Simulation summary

K2SrBe2F8 (R-3m, No. 166)
functional: HSE06+BSE
Eb (lowest direct exciton): 1.847 eV
EX (lowest bright state): 7.723 eV
refractive index n at 589 nm with electron-hole interaction: 1.461

KLaCl4 (P4/mmm, No. 123)
functional: HSE06+BSE
remark: doubtful
Eb (lowest direct exciton): 1.246 eV
EX (lowest bright state): 4.358 eV
refractive index n at 589 nm with electron-hole interaction: 1.881